According to DFT (r2SCAN), triclinic Li₂Mo₃S₄ (No. 2) has a bulk modulus of 67 GPa.
According to PET-OMat-S (machine-learned potential), tetragonal Cr₃Pt₂Pd₅ (No. 123) has a bulk modulus of 159 GPa.
According to DFT (r2SCAN), trigonal Nb₃WMn₈ (No. 156) has a bulk modulus of 120 GPa.
According to PET-MAD-S 1.6 (machine-learned potential), rhombohedral ordered In₀.₈₇₅Ga₀.₁₂₅P₀.₆₂₅Sb₀.₃₇₅ (No. 160) has a bulk modulus of 56 GPa.
According to DFT (r2SCAN), Li6Be3(BO3)4 (P-1) has a bulk modulus of 102 GPa.
At the SevenNet-0 (machine-learned potential) level, hexagonal CaGaAsO (No. 186) shows a bulk modulus of 47 GPa.
According to HISS, tetragonal MnCuIn₂ (No. 123) (remark: doubtful: it relaxed to a cell whose proportions differ from the given one's by over 8%) has a bulk modulus of 62 GPa.
According to DFT (r2SCAN), monoclinic Ga₄GeS₇ (No. 7) has a bulk modulus of 38 GPa.
At the r2SCAN+rVV10 level, tetragonal K₃TlNbO₃F₃ (No. 107) shows a bulk modulus of 60 GPa.
At the DFT (r2SCAN) level, tetragonal ScTaNi₄Al₂ (No. 123) shows a bulk modulus of 167 GPa.
According to DFT (r2SCAN), monoclinic Co₄Ni₃Pd (No. 12) has a bulk modulus of 211 GPa.
At the DFT (r2SCAN) level, ZnTe (F-43m) shows a bulk modulus of 50 GPa. In the lab, it shows a bulk modulus of 52.8 GPa (zincblende, low-temperature limit).
At the DFT-PBEsol level, orthorhombic PbMgSnSe₃ (No. 44) shows a bulk modulus of 56 GPa.
At the r2SCAN+rVV10 level, rhombohedral Ti₅Sn₂N₃ (No. 166) shows a bulk modulus of 172 GPa.
At the DFT-PBEsol level, cubic La₃CaAu (No. 221) shows a bulk modulus of 39 GPa.
At the DFT (r2SCAN) level, orthorhombic CuCdAsO₄ (No. 63) shows a bulk modulus of 119 GPa.